First-principles data

Within AMSET without the carriers' screening of phonons (r2SCAN's bands fitted to HSE06's, with spin-orbit coupling), ilmenite sodium bismuthate is found to have a hole mobility at 600 K (AMSET) of 0.0 cm²/Vs, an AMSET power factor S²σ at optimal hole doping at 600 K of 1.3 μW/(cm K²), a thermoelectric power from AMSET for 10¹⁹ holes/cm³ at 600 K of 703 μV/K, a p-type zT_max at 600 K for an assumed κ_lat of 0.08, a hole drift mobility along the second-best axis at T = 600 K from AMSET of 0.0 cm²/Vs and a 1/τ_POP (holes, pure crystal, 600 K) of 534.1 per ps.